monoclinic Hg2Mg3Li4 [C2/m] by r2SCAN => volume of the unit cell 334.6 Å³, number of atoms in the cell 18
monoclinic ordered ZnSiAs0.5P1.5 [C2] by r2SCAN => volume of the unit cell 312.0 Å³, number of atoms in the cell 16